According to r2SCAN, Y₂In₃N₅ (space group #160) has a volume of 16.8 Å^3/atom.